At the PET-OMAD-S (machine-learned potential) level, tetragonal V5Al3 (I4/mmm) shows a unit-cell volume (16 atoms) of 219.2 Å³.

At the r2SCAN+rVV10 level, monoclinic ScB3S6 (P2/m) shows a unit cell volume (20 atoms) of 344.0 Å³.

At the r2SCAN+D3(BJ)-ATM level, monoclinic LaPdAuSn2 (P2_1/m) shows a unit cell volume (10 atoms) of 231.8 Å³.

According to HSE06, trigonal HgCd2SSe2 (P3m1) has a conventional cell volume of 168.1 Å³, a number of atoms in the cell of 6 and a volume per atom of 28.02 Å³.

At the rev-vdW-DF2 level, rhombohedral PbCd4SeTe4 (R3m) shows a unit cell volume (hexagonal axes) of 1107 Å³ and a number of atoms in the cell of 30.

At the HSE06+D3 level, trigonal ScAl3S4F4 (P3m1) shows a unit cell volume (Z = 1) of 246.1 Å³ and a volume per atom of 20.51 Å³.

According to HSE06, PbTi3O7 (P21/m) has a unit cell volume of 266.4 Å³ and a number of formula units Z of 2.

According to r2SCAN, tetragonal BaGa2Si2 (I4/mmm) has a unit cell volume of 225.1 Å³, a number of formula units Z of 2 and a volume per atom of 22.51 Å³.

At the LDA level, monoclinic PtAg2H2 (C2/m) shows a volume of the conventional unit cell of 110.5 Å³ and a number of formula units Z of 2.

According to r2SCAN, rhombohedral Hf4Ta3N8 (R-3m) has a conventional cell volume (hexagonal axes) of 520.6 Å³, a number of atoms in the cell of 45 and a volume per atom of 11.57 Å³.

According to r2SCAN, Rb3K3Te2F2 (Fmmm) has a volume of the conventional unit cell of 1259 Å³, a number of formula units Z of 4 and a volume per atom of 31.47 Å³.

At the LDA level, Pt (Fm-3m) shows a conventional cell volume (4 atoms) of 59.04 Å³.

At the r2SCAN level, monoclinic GeSnSTe (P2/m) shows a volume of the conventional unit cell (8 atoms) of 205.5 Å³ and a volume per atom of 25.69 Å³.

At the r2SCAN level, Sr2LaTa3O11 (Immm) shows a conventional cell volume (34 atoms) of 487.6 Å³.

At the r2SCAN level, fergusonite yttrium niobate (C2/c) shows a unit cell volume of 295.4 Å³ and a number of atoms in the cell of 24.

According to PBEsol, orthorhombic CGe7 (Pmm2) has a unit cell volume of 157.3 Å³ and a number of atoms in the cell of 8.